First-principles data

Within HSE06, monoclinic LuN3W (C2/c, No. 15) is found to have a volume of the unit cell of 601.1 Å³, a number of formula units Z of 8 and a volume per atom of 15.03 Å³.